DFT results

Crystal & Space group & Case & Method & Remark & Result \\
\hline
NdSe2 & P4/nmm & - & r2SCAN meta-GGA & metallic, and in good metals electrons carry most of the heat & bulk modulus divided by modulus of rigidity 2.09; longitudinal sound velocity 4.34 km/s; shear sound velocity 2.34 km/s; mean sound velocity v$_m$ 2.62 km/s; θ$_{Debye}$ 267 K; κ$_L$,min 0.59 W/m-K \\
monoclinic CrBiCa$_2$O$_6$ & No. 14 & - & r²SCAN+U & - & rigidity modulus 81 GPa; elastic modulus (E) 207 GPa \\
orthorhombic Mg$_2$AgF$_5$ & No. 63 & at 300 K & r2SCAN meta-GGA & - & cubic anharmonicity of the forces at classical thermal amplitudes as a percentage of the harmonic term 21; percentage contribution of four-phonon processes to the scattering of heat-carrying phonons 15; off-diagonal contribution to lattice thermal conductivity in percent 18 \\
AlP(110) covered by GaAs(110) & - & - & r²SCAN+rVV10 & - & ideal work of adhesion 1.99 J/m^2; minimum film–substrate interatomic distance 2.36 Å; interface dipole 0.02 eV \\
nesquehonite (MgCO$_3$·3H$_2$O) & - & - & r²SCAN+rVV10 & - & bulk modulus K 42 GPa \\
β-gold monoselenide & - & p-type conduction & r²SCAN + SOC & The undoped crystal's own electrons and holes change the coefficient by 10 μV/K or more up to 10²⁰ per cm³ at 300 K, up to 10²⁰ at 600 K and up to 10²⁰ at 900 K, and the second set's often at heavier doping and lower temperature too. Those values, of which some even have their sign reversed, hang on the overlap, and on giving electrons and holes the same relaxation time. r2SCAN can close a real gap. HSE06 gives these bands a gap of 0.15 eV & Seebeck coefficient S at T = 600 K and doping concentration 1e+18 cm⁻³ -31 μV K⁻¹; Seebeck coefficient S at T = 600 K and doping concentration 1e+19 cm⁻³ -25 μV K⁻¹; Seebeck coefficient S at T = 600 K and doping concentration 1e+20 cm⁻³ 36 μV K⁻¹; Seebeck coefficient S at T = 600 K and doping concentration 1e+21 cm⁻³ 73 μV K⁻¹ \\
Ca$_2$CoCuN & P4/mmm, #123 & - & r2SCAN meta-GGA & - & rigidity modulus 44.1 GPa; elastic modulus (E) 111 GPa; lateral contraction ratio ν 0.26; ρ$_{calc}$ 4.12 g/cm^3; bulk modulus B 72.5 GPa; universal anisotropy index A^U 1.5 \\
monoclinic CdCu$_2$SiTeSe$_3$ & No. 8 & chromium atom occupying a copper lattice site & HSE06 hybrid DFT & - & (+1/0) donor level above the valence band 0.67 eV; donor ionization energy (+1/0) 0.71 eV \\
rhombohedral Co$_6$Nb$_4$Ta$_3$ & No. 166 & - & r2SCAN meta-GGA & - & resistivity–mean free path product along the worst axis 27.3 ×10⁻¹⁶ Ω m² \\
orthorhombic InMg$_2$SbN$_4$ & No. 31 & aluminum atom occupying a magnesium lattice site & r²SCAN with HSE06 band edges & - & (+1/0) donor level above the valence band 2.21 eV; donor ionization energy (+1/0) 0.03 eV \\
orthorhombic CoHfSi & No. 62 & -2% biaxial strain in the (010) plane & DFT (PBEsol) & - & atomic volume 14 Å³ per atom \\
amorphous As22Ge21Se51S6 & - & - & r²SCAN+rVV10 & a learned potential made the glass & c$_v$ (harmonic, 100 K) 0.223 J/(g K); c$_v$ (harmonic, 150 K) 0.271 J/(g K); c$_v$ (harmonic, 200 K) 0.296 J/(g K); c$_v$ (harmonic, 250 K) 0.309 J/(g K); c$_v$ (harmonic, 300 K) 0.317 J/(g K); c$_v$ (harmonic, 400 K) 0.326 J/(g K) \\